{"formula": "Rb2Pt3Te4", "sg": "Fmmm", "xc": "PET-MAD-S 1.6 (machine-learned potential)", "cell volume per atom [Å³/atom]": 32.2}
{"formula": "Tl4HgU3O12", "sg": "Im-3m", "xc": "r²SCAN shifted to the HSE06 gap", "n∞": 2.34, "high-frequency dielectric constant": 5.46, "refractive index at 589 nm": 2.44, "reciprocal dispersive power": 16, "energy at which direct absorption first reaches 1 per micrometre [eV]": 3.39, "calculated onset–gap separation (E_onset − E_gap) [eV]": 0.62}
{"formula": "MnPrGe", "sg": "No. 129", "xc": "DFT (r2SCAN)", "zz component of the Mn electric-field-gradient tensor in its principal axis system [×10²¹ V/m²]": 0.10, "manganese electric field gradient (EFG) asymmetry parameter": 0.00, "Mn NQCC (absolute value) [MHz]": 0.759, "max. NQR freq. (Mn) [MHz]": 0.228, "zz component of the Ge electric-field-gradient tensor in its principal axis system [×10²¹ V/m²]": 1.95, "germanium electric field gradient (EFG) asymmetry parameter": 0.00}
{"formula": "Au₂Pd₅Zr", "sg": "No. 55", "xc": "DFT (r2SCAN)", "worst-axis resistivity scaling figure of merit ρ0 × λ [×10⁻¹⁶ Ω m²]": 33.0}
{"formula": "cobalt digermanide", "sg": "No. 58", "case": "keeping the IrGe₂ lattice", "xc": "DFT (r2SCAN)", "mean NN distance [Å]": 2.355, "Co-site bond length averaged over the 6 nearest neighbours [Å]": 2.355}
{"formula": "BiLuC₃N₆", "sg": "No. 146", "xc": "DFT (PBEsol)", "calculated minimum direct band gap [eV]": 2.788}
{"formula": "Cs3RhF7", "sg": "P4/mbm", "xc": "DFT (r2SCAN)", "calculated bandgap energy [eV]": 0.45}
{"formula": "InRaSb", "sg": "No. 62", "xc": "r²SCAN+rVV10", "electronic density of states N(EF) with SO coupling [per eV per atom]": 0.06}
{"formula": "Hg₄S₃Se", "sg": "No. 31", "xc": "PET-OMat-S (machine-learned potential)", "lowest zone-center optical phonon frequency (negative if imaginary) [1/cm]": 22.76}
{"formula": "Au₃CuLa₂", "sg": "No. 25", "xc": "DFT (r2SCAN)", "remark": "metallic, and in good metals electrons carry most of the heat", "Pugh ratio (K/G)": 5.00, "longitudinal sound velocity [km/s]": 3.09, "shear-wave speed cs [km/s]": 1.23, "average acoustic velocity [km/s]": 1.39, "Debye characteristic temperature [K]": 144, "minimum lattice thermal conductivity κ_min [W m⁻¹ K⁻¹]": 0.38}
{"formula": "Ga₆AuSr", "sg": "No. 123", "xc": "DFT (r2SCAN)", "cell volume per atom [Å³/atom]": 20.1}
{"formula": "TiN (001) in contact with AlF₃ (11−20)", "xc": "r²SCAN+rVV10 with HSE06 band edges", "ΦBn [eV]": 1.72}
{"formula": "HfRb₂As₂S₆", "sg": "No. 147", "xc": "r²SCAN+rVV10", "cell volume per atom [Å³/atom]": 26.6}
{"formula": "diyttrium trisulfide", "sg": "No. 62", "case": "point defect Hᵢ", "xc": "r²SCAN with HSE06 band edges", "(+/−) charge transition level above the VBM [eV]": 1.23, "(+/−) charge transition level below the CBM [eV]": 0.23}
{"formula": "Hf4Ru3Rh", "sg": "I4/mmm", "xc": "DFT (r2SCAN)", "imaginary part of the interband dielectric function at 3 eV": 14, "imaginary part of the interband dielectric function at 5 eV": 13}
{"formula": "Al₂Cs₂Si₃S₁₀", "sg": "No. 43", "xc": "r²SCAN+rVV10", "zz component of the Cs electric-field-gradient tensor in its principal axis system [×10²¹ V/m²]": 2.97, "cesium electric field gradient (EFG) asymmetry parameter": 0.37, "Cs NQCC (absolute value) [MHz]": 0.246, "max. NQR freq. (Cs) [MHz]": 0.052, "zz component of the Al electric-field-gradient tensor in its principal axis system [×10²¹ V/m²]": 1.01, "aluminum electric field gradient (EFG) asymmetry parameter": 0.54}
{"formula": "NaCeBrCl4", "sg": "C2/m", "xc": "r²SCAN+rVV10 shifted to the HSE06 gap", "calculated onset–gap separation (E_onset − E_gap) [eV]": 0.17, "energy at which direct absorption first reaches 10 per micrometre [eV]": 2.92, "coefficient of direct absorption for 589 nm light [per μm]": 0.00, "ideal PCE at 0.5 μm absorber thickness (direct transitions only) [%]": 7.5}
{"formula": "Cu2SnS3", "sg": "Cmc21", "xc": "r²SCAN+SOC", "remark": "The undoped crystal's own electrons and holes change the coefficient by 10 μV/K or more up to 10¹⁹ per cm³ at 300 K, up to 10²⁰ at 600 K and up to 10²⁰ at 900 K, and the second set's often at heavier doping and lower temperature too. Those values, of which some even have their sign reversed, hang on the gap, and on giving electrons and holes the same relaxation time. r2SCAN usually makes a gap too narrow. HSE06 gives these bands a gap of 0.70 eV", "a-axis Seebeck coefficient αa (undoped, T = 300 K) [μV/K]": -114, "a-axis Seebeck coefficient αa (undoped, T = 600 K) [μV/K]": -106, "a-axis Seebeck coefficient αa (undoped, T = 900 K) [μV/K]": -114, "intrinsic b-axis thermopower at 300 K [μV/K]": -63, "intrinsic b-axis thermopower at 600 K [μV/K]": -50, "intrinsic b-axis thermopower at 900 K [μV/K]": -49}
{"formula": "RuMnLaC₂", "sg": "No. 119", "xc": "DFT (r2SCAN)", "ωp [eV]": 3.62, "RMS Fermi velocity [×10⁵ m/s]": 3.90, "ρ·λ [×10⁻¹⁶ Ω m²]": 16.7, "ωp,min [eV]": 2.79, "maximum plasma frequency [eV]": 3.98, "ρλ product along the best axis [×10⁻¹⁶ Ω m²]": 14.2}
{"formula": "amorphous H35C27B20N18 at 2.820 g/cm³", "xc": "r²SCAN+rVV10", "remark": "a learned potential made the glass; the glass is under strong stress", "cv (harmonic, 100 K) [kJ/(kg K)]": 0.0985, "cv (harmonic, 150 K) [kJ/(kg K)]": 0.244, "cv (harmonic, 200 K) [kJ/(kg K)]": 0.422, "cv (harmonic, 250 K) [kJ/(kg K)]": 0.617, "cv (harmonic, 300 K) [kJ/(kg K)]": 0.816, "cv (harmonic, 400 K) [kJ/(kg K)]": 1.19}
{"formula": "Ga₂Co₃FeCr₂C₂", "sg": "No. 69", "xc": "SevenNet-0 (machine-learned potential)", "cell volume per atom [Å³/atom]": 10.9}
{"formula": "Sn₃Zn₆Sr₂", "sg": "No. 189", "xc": "DFT (r2SCAN)", "electronic DOS at the Fermi energy [per eV per atom]": 0.20}
{"formula": "Fm-3m Al(110) on I4/mmm Bi2O2Se(103)", "xc": "r²SCAN+rVV10", "shortest film–substrate distance [Å]": 1.82}
{"formula": "BiAgTeSe", "sg": "No. 186", "xc": "r²SCAN+rVV10", "effective mass of conduction electrons within the a–b plane [m_0]": 0.12, "electron effective mass along c [m_0]": 0.92}
{"formula": "La6BiAs2Se3", "sg": "C2/m", "xc": "r²SCAN+rVV10", "calculated band gap including spin-orbit coupling [eV]": 0.00}
{"formula": "C₁₄H₂₄N₂NiO₁₅P₄", "sg": "No. 15", "case": "biaxial ε∥ = -2%, (001) plane", "xc": "DFT (LDA)", "largest on-site spin moment [Bohr magnetons]": 1.530}
{"formula": "PbRbCsBr₄", "sg": "No. 107", "xc": "r²SCAN+rVV10", "enthalpy of formation [eV/atom]": -1.57}
{"formula": "Ta4Nb5W", "sg": "P4/mmm", "xc": "DFT (r2SCAN)", "imaginary part of the interband dielectric function at 3 eV": 19, "imaginary part of the interband dielectric function at 5 eV": 23}
{"formula": "(01-18)-oriented Zn₂SeS surface", "sg": "No. 160", "xc": "r²SCAN+rVV10", "surface energy γ [J m-2]": 0.60}
{"formula": "amorphous 37.9La₂O₃–23.4Ga₂O₃–22.6WO₃–16.1SiO₂ (mol%)", "xc": "r²SCAN+rVV10", "remark": "a learned potential made the glass", "density [g/cm^3]": 5.848, "Young's modulus [GPa]": 75.422, "average coordination number of the cations": 5.803, "mean bond distance [Å]": 2.226, "formation energy per atom (E_form) [eV/atom]": -2.985}
{"formula": "Ni₂PbF₆", "sg": "No. 162", "xc": "r²SCAN+U", "hole effective mass in the ab plane [m_0]": 2.4, "effective hole mass along the crystallographic c axis [m_0]": 1.7}
{"formula": "SnPdAs", "sg": "No. 14", "xc": "DFT (r2SCAN)", "4s-projected electron count per As site in the occupied bands": 1.7, "occupied As 4s band center relative to the Fermi level [eV]": -11.08, "4p-projected electron count per As site in the occupied bands": 3.5, "occupied As 4p band center relative to the Fermi level [eV]": -3.33}